Calculated properties

Q: What does r²SCAN give for AlCuTi2 (P4/mmm, tetragonal)?
A: The net magnetic moment μ is 0.44 μB per atom.

Task: estimate the r²SCAN result for Al4C4Hf (P-3m1, trigonal) (remark: may be too low, without LO-TO splitting).
Answer: maximum phonon frequency 871 1/cm

Task: estimate the r²SCAN result for La2MgSi2 (P4/mbm, tetragonal).
Answer: average Bader charge of La 1.29 e, average Bader charge of Mg 0.84 e and average Bader charge of Si -1.71 e

Task: estimate the rVV10 result for AgAsF12Sb (P1, triclinic).
Answer: incompressibility 20 GPa